In experiments on KCl (Fm-3m), the C44 is 6.35 GPa (single crystal, 300 K). Within AM05, rocksalt potassium chloride is found to have a c33 of 34.6 GPa, a c44 of 6.7 GPa and a c66 of 6.7 GPa.
C8H2Mn2O6 (No. 148) was studied in r2SCAN+rVV10, where its absolute value of the nuclear quadrupole coupling constant of hydrogen equals 0.198 MHz and its highest ν_NQR(H) equals 0.151 MHz.